Simulation summary

Formula & Space group & Method & Result \\
\hline
Rb6LuS4 & No. 186 & r2SCAN+rVV10 & energy above hull 10 meV/atom; cohesive energy 3.42 eV/atom; states at Fermi level 0.11 per eV per atom; unenhanced Sommerfeld coefficient 2.9 mJ/(mol K²); density 3.45 g/cm³ \\
In3SnBi2 & No. 15 & r2SCAN+rVV10 & energy above hull 109 meV/atom; cohesive energy 2.67 eV/atom; states at Fermi level 0.47 per eV per atom; unenhanced Sommerfeld coefficient 6.66 mJ/(mol K²); density 8.40 g/cm³; formation energy with spin-orbit coupling 0.082 eV/atom \\
Mg2GaSi & P21/m & DFT (r2SCAN) & energy above hull 54 meV/atom; cohesive energy 2.85 eV/atom; states at Fermi level 0.19 per eV per atom; unenhanced Sommerfeld coefficient 1.76 mJ/(mol K²); density 3.17 g/cm³ \\
Hf2Ti4Al3N3 & C2/c & DFT (r2SCAN) & energy above hull 2 meV/atom; cohesive energy 5.98 eV/atom; states at Fermi level 0.43 per eV per atom; unenhanced Sommerfeld coefficient 12.1 mJ/(mol K²); density 6.76 g/cm³; formation energy with spin-orbit coupling -1.258 eV/atom \\